DFT results

Crystal, Space group, Case, Theory, Result, measured
WMoBSi, P3m1, -, PET-MAD-S 1.6 (machine-learned potential), min. optical phonon freq. at Γ (imag. as negative) 183.3 cm⁻¹, -
InLu3P, "Pm-3m, No. 221", -, PBEsol, min. optical phonon freq. at Γ (imag. as negative) 55.46 cm⁻¹, -
AuBiO2, "P4mm, No. 99", -, PBE, min. optical phonon freq. at Γ (imag. as negative) -92.74 cm⁻¹, -
CsCl-type AlIr, -, "(001) biaxial strain, ε = -1.5%", PBEsol, min. optical phonon freq. at Γ (imag. as negative) 295.1 cm⁻¹, -
Al5NbTaTi, "P4/mmm, No. 123", -, PET-MAD-S 1.6 (machine-learned potential), min. optical phonon freq. at Γ (imag. as negative) 119.6 cm⁻¹, -
ordered SnS0.5Se0.25Te0.25, "Cmmm, No. 65", -, PET-OMAD-S (machine-learned potential), min. optical phonon freq. at Γ (imag. as negative) -88.97 cm⁻¹, -
hcp K, -, -, PET-OMAD-S (machine-learned potential), min. optical phonon freq. at Γ (imag. as negative) 30.66 cm⁻¹, -
O4SiSn2, "Fd-3m, No. 227", -, PBEsol, min. optical phonon freq. at Γ (imag. as negative) -115.7 cm⁻¹, -
InScN2, P-4m2, on the lattice of InGaN2, PBEsol, min. optical phonon freq. at Γ (imag. as negative) 131.9 cm⁻¹, -
ordered Sc0.25Ga0.25Al0.5N, "P-42m, No. 111", -, PW91, min. optical phonon freq. at Γ (imag. as negative) 206.2 cm⁻¹, -
beta-AgI, P63mc, at 2 GPa, PBEsol, min. optical phonon freq. at Γ (imag. as negative) 11.49 cm⁻¹, -
La2S3, P-3m1, -, PBEsol, min. optical phonon freq. at Γ (imag. as negative) 79.85 cm⁻¹; directionally averaged lattice thermal conductivity κ_L at 300 K 2.714 W/(m·K); κ_ph(300 K) perpendicular to the c axis 2.375 W/(m·K); lattice thermal conductivity κ_L along c at 300 K 3.393 W/(m·K); isotropic average of the lattice thermal conductivity tensor at 300 K in the absence of isotopic disorder 2.718 W/(m·K), La2S3 (phase not stated): thermal conductivity 2.3 W/(m K) (293 K)